Simulation summary

RbAuCl3 (Pm-3m) by r2SCAN+rVV10 → net magnetic moment 0.00 μB per formula unit
KSi2N3 (Cc) by HSE06 → magnetic moment per formula unit 0.00 μB
Br6MnPt (R-3, #148) by HSE06 → net magnetic moment 0.00 μB/formula unit
Al11Ho3 (Immm, #71) by PBE (remark: 4f moments left out) → magnetic moment 0.00 μB per formula unit
CoFe2Ni3 (P2/m, #10) by LDA (remark: another spin order may be lower) → magnetic moment 8.47 μB/formula unit
Sb4Se3Te3 (Cm, #8) by r2SCAN+D4 → net magnetic moment 0.00 μB per formula unit
CMn3Rh (P-4m2, #115) by PBE → magnetic moment 0.00 μB/formula unit
F4Pb (I-42m, #121) by r2SCAN → total spin moment 0.00 μB per formula unit
N7Sc5Ti4 (P-3m1, #164) by r2SCAN → magnetic moment per formula unit 0.00 μB
F2Mn2OSe2Sr2 (I4/mmm, #139) by PBEsol+SOC → total magnetic moment 0.00 μB/formula unit
CuFMnO5W (Pna21, #33) by r2SCAN+U → total spin moment 3.00 μB/formula unit
α-GaGeTe by vdW-DF3-opt2 → magnetic moment per formula unit 0.00 μB
Hf2InRh (P4/mmm, #123) by r2SCAN → magnetic moment 0.00 μB/formula unit
Bi3O36PtTa12 (P1, #1) by r2SCAN (remark: the magnetic order is undecided) → net moment per formula unit 1.00 μB
CuHgInMgS4 (I-4, #82) by HSE06 → total spin moment 0.00 μB per formula unit
Na3Mg2SbO6 (C2/m) by r2SCAN → total magnetization 0.00 μB per formula unit